We ran r2SCAN on YRh2Sn (P63/mmc) and found that its C_abs/V of a small sphere in water (400–700 nm) is 20 μm²/μm³ and its C_abs/V of a small sphere in water (700–1350 nm) is 5.4 μm²/μm³.

We ran r2SCAN on NbRh3 (Pm-3m) and found that its C_abs/V of a small sphere in water (400–700 nm) is 5.7 μm²/μm³ and its C_abs/V of a small sphere in water (700–1350 nm) is 2.6 μm²/μm³.

When ZrGa2 (Imma) is calculated with r2SCAN, the C_abs/V of a small sphere in water (400–700 nm) is 11 μm²/μm³ and the C_abs/V of a small sphere in water (700–1350 nm) is 4.2 μm²/μm³.

We ran r2SCAN on ThGa (Pnma) and found that its C_abs/V of a small sphere in water (400–700 nm) is 13 μm²/μm³ and its C_abs/V of a small sphere in water (700–1350 nm) is 4.0 μm²/μm³.

When ZrTa₂B₄ (Immm) is calculated with r2SCAN, the C_abs/V of a small sphere in water (400–700 nm) is 13 μm²/μm³ and the C_abs/V of a small sphere in water (700–1350 nm) is 4.8 μm²/μm³.

When Ba₂Mg₃AlSn₄ (P4̄m2) is calculated with r2SCAN, the C_abs/V of a small sphere in water (400–700 nm) is 11 μm²/μm³ and the C_abs/V of a small sphere in water (700–1350 nm) is 6.7 μm²/μm³.

When Mg₄Ni₂Sn₅ (P2/m) is calculated with r2SCAN, the C_abs/V of a small sphere in water (400–700 nm) is 11 μm²/μm³ and the C_abs/V of a small sphere in water (700–1350 nm) is 2.3 μm²/μm³.

We ran r2SCAN on Hf12In3Bi (P4/mmm) and found that its C_abs/V of a small sphere in water (400–700 nm) is 16 μm²/μm³ and its C_abs/V of a small sphere in water (700–1350 nm) is 4.2 μm²/μm³.